Computed values

Task: estimate the vdW-DF-cx result for hcp Zn (remark: the same as without the splitting, since it has no polar mode).
Answer: highest Γ-point phonon frequency including LO-TO splitting 144 cm-1